Simulation summary

Within r2SCAN, Na2TlInS4 (#10) is found to have a r2SCAN gap without SOC of 1.03 eV.
Within HSE06, Ti5CN4 (#71) is found to have a calculated electronic band gap of 0.00 eV.
Within r2SCAN, MgFe2O4 (Fd-3m) is found to have a formation energy of -2.00 eV/atom. Experimentally, it has a formation enthalpy of -1441.5 kJ/mol (magnesioferrite, 298.15 K).
Within MS2, K2Rb2SSe (#99) is found to have a photon energy at which the absorption coefficient reaches 10 μm⁻¹ of 3.424 eV, a R(589 nm) of 11.73 %, a real refractive index (589 nm) of 2.042, an extinction coefficient κ (λ = 589 nm) of 0.000, a real refractive index (193 nm) of 1.384 and an extinction coefficient κ (λ = 193 nm) of 1.039.